{"compound": "Sr4Al6MoO16", "space_group": "I-4m2", "method": "r2SCAN", "electron mass m* in the basal (ab) plane [m_0]": 8.4, "m_e* along c [m_0]": 6.5}
{"compound": "C6H10O5", "space_group": "P21", "method": "r2SCAN+rVV10", "m_e* along b [m_0]": 8.6, "electron effective mass at 8° from the normal to the ab plane [m_0]": 8.7, "m_e* (8° from [100]) [m_0]": 32}
{"compound": "AgGa5Se4S4", "space_group": "P-42m", "method": "r2SCAN", "electron mass m* in the basal (ab) plane [m_0]": 0.22, "m_e* along c [m_0]": 0.24}
{"compound": "silver gold oxide (Ag3AuO2)", "space_group": "R-3m", "method": "r2SCAN", "electron mass m* in the basal (ab) plane [m_0]": 1.6, "m_e* along c [m_0]": 0.68}
{"compound": "silver zinc fluoride (Ag5ZnF8)", "space_group": "I-4", "method": "r2SCAN", "electron mass m* in the basal (ab) plane [m_0]": 8.0, "m_e* along c [m_0]": 13}
{"compound": "sodium holmium chromium oxide (NaHoCr2O8)", "space_group": "I-4m2", "method": "r2SCAN", "electron mass m* in the basal (ab) plane [m_0]": 1.3, "m_e* along c [m_0]": 1.2}
{"compound": "tetragonal tantalum oxyphosphate", "method": "r2SCAN", "electron mass m* in the basal (ab) plane [m_0]": 2.0, "m_e* along c [m_0]": 1.7}
{"compound": "Na2Cu(CO3)2·3H2O", "space_group": "P21/c", "method": "r2SCAN+rVV10", "m_e* along b [m_0]": 11, "m_e* (5° from [100]) [m_0]": 20}